Calculated properties

Fe6BSiGe (P-6) by PBEsol (remark: another spin order may be lower) -> net moment m per formula unit 12.25 μB
NaFeCr4S8 (F-43m) by r²SCAN -> net moment m per formula unit 7.0 μB